First-principles data

At the vdW-DF3-opt2 level, NaYTe4O10 (P42/nbc) shows an enthalpy of formation of -1.70 eV per atom.